DFT results

## K₂CaInSb₂ (potassium calcium indium antimonide) (Ibam)
r2SCAN+rVV10 results
average Bader charge of K: 0.76 e
average Bader charge of Ca: 1.34 e
average Bader charge of In: 0.15 e
average Bader charge of Sb: -1.50 e